First-principles data

According to r2SCAN+rVV10 shifted to the HSE06 gap, LiAuGa2Te4 [I-4] has a calculated absorption edge offset above Eg of 0.08 eV, a direct absorption onset at α = 10 μm⁻¹ of 2.27 eV, a linear absorption coefficient (direct transitions, 589 nm) of 5.9 per μm and a limiting efficiency of a 0.5-micrometre-thick solar cell based on the direct absorption spectrum of 29.0 %. According to r2SCAN+U, cubic Ta3CrSr4O12 [Im-3m] has a Sr 4d partial density of states at the Fermi level per eV per Sr atom of 0.038, a Cr 3d partial density of states at the Fermi level per eV per Cr atom of 0.14, a Ta 5d partial density of states at the Fermi level per eV per Ta atom of 0.85 and an O 2p partial density of states at the Fermi level per eV per O atom of 0.050.